DFT results

crystal	symmetry	system	theory	remark	result
Sc6NiTe2	P-62m	-	DFT-r2SCAN	-	isochoric heat capacity (50 K) 67.5 J/(mol K); isochoric heat capacity (100 K) 150.3 J/(mol K); isochoric heat capacity (200 K) 200.7 J/(mol K); isochoric heat capacity (298 K) 213.3 J/(mol K); isochoric heat capacity (600 K) 221.4 J/(mol K); isochoric heat capacity (1000 K) 223.2 J/(mol K)
S₆Sn₂V	R3̄	two-dimensional structure, 2 layers	PBEsol+DMFT	-	electronic heat capacity coefficient γ 10.062 mJ/(mol K²)
Cr₂P₃Ti	Pm	-	DFT-r2SCAN	-	energy above hull 37 meV/atom; cohesive energy 4.42 eV/atom; states at Fermi level 0.49 per eV per atom; unenhanced Sommerfeld coefficient 6.84 mJ/(mol K²); density 4.53 g/cm³
La3SbPN	P21/m	-	r2SCAN+rVV10	-	energy above hull 108 meV/atom; cohesive energy 5.54 eV/atom; states at Fermi level 0.014 per eV per atom; unenhanced Sommerfeld coefficient 0.18 mJ/(mol K²); density 5.35 g/cm³; formation energy with spin-orbit coupling -1.573 eV/atom
Ru2RhNi2Ga5	R-3m	-1% uniaxial strain along [0001]	PBEsol+DMFT	-	electronic heat capacity coefficient γ 10.07 mJ/(mol K²)
Te₄Ti₃	R3̄	-1% biaxial strain in the (0001) plane	PBEsol+DMFT	-	electronic heat capacity coefficient γ 19.866 mJ/(mol K²)
IrNi₅	C2/m	-	PBEsol+DMFT	-	electronic heat capacity coefficient γ 43.326 mJ/(mol K²)
AgCe₂S₄	Fdd2	-	DFT-r2SCAN	-	energy above hull 1 meV/atom; cohesive energy 5.02 eV/atom; states at Fermi level 1.06 per eV per atom; unenhanced Sommerfeld coefficient 17.50 mJ/(mol K²); density 5.23 g/cm³
Sc2TaGe2	P4/mbm	-	DFT-r2SCAN	-	energy above hull 101 meV/atom; cohesive energy 5.43 eV/atom; states at Fermi level 0.35 per eV per atom; unenhanced Sommerfeld coefficient 4.05 mJ/(mol K²); density 7.43 g/cm³; formation energy with spin-orbit coupling -0.675 eV/atom
BiMg₅Rh₄	P4/mmm	-	DFT-r2SCAN	-	energy above hull 61 meV/atom; cohesive energy 3.65 eV/atom; states at Fermi level 0.39 per eV per atom; unenhanced Sommerfeld coefficient 9.2 mJ/(mol K²); density 7.29 g/cm³; formation energy with spin-orbit coupling -0.385 eV/atom
Co₃Ni₂	R3̄m	-	PBEsol+DMFT	-	electronic heat capacity coefficient γ 61.05 mJ/(mol K²)
Zr2CuSb3	P-4m2	-	r2SCAN, quasi-harmonic to first order, at constant pressure, with the electrons' part, if any	-	heat capacity at constant pressure at 300 K by r2SCAN 149.4 J/(mol K)
NbTe₂	P6̄m2	two-dimensional structure, 1 layer	PBEsol+DMFT	-	electronic heat capacity coefficient γ 10.092 mJ/(mol K²)
LaMnSi₂	Pnma	-	DFT-r2SCAN	-	energy above hull 28 meV/atom; cohesive energy 4.76 eV/atom; states at Fermi level 0.43 per eV per atom; unenhanced Sommerfeld coefficient 4.12 mJ/(mol K²); density 5.28 g/cm³
As₀.₂₇Ge₀.₂₇S₀.₂₆Se₀.₂ glass	-	-	r2SCAN+rVV10	a learned potential made the glass	vibrational entropy at 300 K 4.28 k_B per atom; zero-point energy 33.3 meV/atom
GaLa₈Sb₅	I4̄	-	ab initio molecular dynamics (r2SCAN+rVV10, at a learned potential's melting point)	-	heat of fusion by ab initio dynamics 386 kJ/mol; change of volume on melting 4.9 %; volume of the crystal at the calculated melting point, by ab initio dynamics 34.56 Å³ per atom; density of the melt at the calculated melting point, by ab initio dynamics 5.86 g/cm³; mean diffusion coefficient of the melt's atoms at the calculated melting point, by ab initio dynamics 1.7 10⁻⁵ cm²/s; density of states at the Fermi level of the melt at the calculated melting point, by ab initio dynamics 0.92 per eV and atom